First-principles data

Task: estimate the PET-MAD-S 1.6 (machine-learned potential) result for Cu2InGaTe4 (copper indium gallium telluride) (space group I-42m) (+1.5% biaxial strain in the (001) plane, other dimensions held).
Answer: lowest optical phonon at the zone centre (negative if imaginary) 54.48 cm⁻¹

Task: estimate the DFT (r2SCAN) result for Y2Se3 (yttrium selenide) (space group C2/m) (-3% biaxial strain in the (001) plane).
Answer: lowest optical phonon at the zone centre (negative if imaginary) 79.49 cm⁻¹

Task: estimate the DFT-PBEsol result for Nb2Ru intermetallic (space group P-3m1) (at 2 GPa).
Answer: lowest optical phonon at the zone centre (negative if imaginary) 169.5 cm⁻¹

Task: estimate the DFT-PBEsol result for GaBa2O3Br (space group P4/nmm).
Answer: lowest optical phonon at the zone centre (negative if imaginary) 35.94 cm⁻¹, mean electronic relative permittivity 4.479, long-wavelength refractive index (mean over directions) 2.116 and birefringence (extraordinary less ordinary index) -0.066